With r2SCAN+SOC, we obtain for hole carriers in Ti₂Ni₂InSb (I4̄2d) (remark: The undoped crystal's own electrons and holes change the coefficient by 10 μV/K or more up to 10¹⁹ per cm³ at 600 K and up to 10²⁰ at 900 K, and the second set's often at heavier doping and lower temperature too. Those values, of which some even have their sign reversed, hang on the gap, and on giving electrons and holes the same relaxation time. HSE06 gives these bands a gap of 0.60 eV) a thermopower S with 1e+18 carriers/cm³ at room temperature of 692 μV/K, a thermopower S with 1e+19 carriers/cm³ at room temperature of 494 μV/K, a thermopower S with 1e+20 carriers/cm³ at room temperature of 297 μV/K and a thermopower S with 1e+21 carriers/cm³ at room temperature of 116 μV/K. Calculations on the V_H defect in C₃H₃InO₆ (P6₃) (6c site (0.2, 0.7, 0.79), in equilibrium with the host's decomposition products) with r2SCAN+rVV10 with HSE06 band edges yield an E_form (EF at midgap) of 1.04 eV. Calculations on Y₃Au₄Sn₂Si₂ (Immm) with r2SCAN meta-GGA yield an electron occupation of the 4d subshell per yttrium atom of 2.1, an yttrium 4d band centre (filled states only, Fermi level at zero) of -2.82 eV, an electron occupation of the 5d subshell per gold atom of 9.6, a gold 5d band centre (filled states only, Fermi level at zero) of -5.57 eV, an electron occupation of the 5s subshell per tin atom of 1.5 and a tin 5s band centre (filled states only, Fermi level at zero) of -8.05 eV. Calculations on GdCuPb (P6₃/mmc) with r2SCAN meta-GGA yield a main component Vzz of the EFG tensor at Gd of -2.90 ×10²¹ V/m², a (Vxx − Vyy)/Vzz at the Gd site of 0.07, a magnitude of the Gd quadrupole coupling constant of 89.0 MHz, a highest nuclear quadrupole resonance frequency of gadolinium of 44.5 MHz, a main component Vzz of the EFG tensor at Cu of 3.15 ×10²¹ V/m² and a (Vxx − Vyy)/Vzz at the Cu site of 0.03.